At the DFT-r2SCAN level, La₂AgZn₂ [P4/mbm, #127] shows an interband ε_2 at 0.5 eV of 108, an interband ε_2 at 0.75 eV of 83, an interband ε_2 at 1 eV of 61, an interband ε_2 at 1.25 eV of 38, an interband ε_2 at 1.5 eV of 24 and an interband ε_2 at 2 eV of 17.
At the DFT-r2SCAN level, Cu12Sb4S13 [I-43m] shows an interband ε_2 at 0.5 eV of 11, an interband ε_2 at 0.75 eV of 4.7, an interband ε_2 at 1 eV of 2.6, an interband ε_2 at 1.25 eV of 2.0, an interband ε_2 at 1.5 eV of 1.1 and an interband ε_2 at 2 eV of 5.1.
At the DFT-r2SCAN level, ScZr₂Sb₂ [P4/mbm, #127] shows an interband ε_2 at 3 eV of 13 and an interband ε_2 at 5 eV of 11.
At the DFT-r2SCAN level, Ca2Cu4SnGe3 [P-4m2] shows an interband ε_2 at 0.5 eV of 57, an interband ε_2 at 0.75 eV of 30, an interband ε_2 at 1 eV of 18, an interband ε_2 at 1.25 eV of 18, an interband ε_2 at 1.5 eV of 19 and an interband ε_2 at 2 eV of 7.6.
At the DFT-r2SCAN level, Ca₂RhCu₃Ga₄ [P4̄m2, #115] shows an interband ε_2 at 3 eV of 6.6 and an interband ε_2 at 5 eV of 6.2.
According to DFT-r2SCAN, Y₂NiSi₃ [Fmmm, #69] has an interband ε_2 at 3 eV of 15 and an interband ε_2 at 5 eV of 11.
At the DFT-r2SCAN level, YIrCuGe₂ [I4̄m2, #119] shows an interband ε_2 at 3 eV of 10 and an interband ε_2 at 5 eV of 8.3.
According to DFT-r2SCAN, Ca₃Co₄P₄ [I4̄3m, #217] has an interband ε_2 at 3 eV of 9.0 and an interband ε_2 at 5 eV of 7.2.
At the DFT-r2SCAN level, MnCo₂PtN [P4/mmm, #123] shows an interband ε_2 at 3 eV of 16 and an interband ε_2 at 5 eV of 10.
At the r2SCAN+rVV10 level, Rb₃Ag₂CaBr₉ [P3̄m1, #164] shows an interband ε_2 at 3 eV of 0.04 and an interband ε_2 at 5 eV of 0.55.
According to DFT-r2SCAN, ZrRh₃B [Pm3̄m, #221] has an interband ε_2 at 3 eV of 36 and an interband ε_2 at 5 eV of 11.
According to DFT-r2SCAN, SrMg6Ag4 [P-6m2] has an interband ε_2 at 0.5 eV of 135, an interband ε_2 at 0.75 eV of 63, an interband ε_2 at 1 eV of 30, an interband ε_2 at 1.25 eV of 19, an interband ε_2 at 1.5 eV of 12 and an interband ε_2 at 2 eV of 6.6.
At the DFT-r2SCAN level, Au3Zn [I41/acd] shows an interband ε_2 at 3 eV of 8.7 and an interband ε_2 at 5 eV of 4.7.
According to r2SCAN+rVV10, ZrTe₂ [P6₃mc, #186] has an interband ε_2 at 0.5 eV of 0.07, an interband ε_2 at 0.75 eV of 3.8, an interband ε_2 at 1 eV of 13, an interband ε_2 at 1.25 eV of 26, an interband ε_2 at 1.5 eV of 26 and an interband ε_2 at 2 eV of 7.0.
According to DFT-r2SCAN, SrMgPt₂Al₂ [P3̄m1, #164] has an interband ε_2 at 3 eV of 13 and an interband ε_2 at 5 eV of 4.9.
At the DFT-r2SCAN level, ScRuSn [I4/mmm, #139] shows an interband ε_2 at 0.5 eV of 24, an interband ε_2 at 0.75 eV of 12, an interband ε_2 at 1 eV of 19, an interband ε_2 at 1.25 eV of 16, an interband ε_2 at 1.5 eV of 16 and an interband ε_2 at 2 eV of 21.